Compound; Space group; System; Method; Energy of adsorption of CO from the D4-corrected HSE06 hybrid functional [eV]
La2PbTe; R-3m; (10-14) surface, slab: large; the study of adsorption in HSE06+D4 (starting from r²SCAN+rVV10's structures); -0.83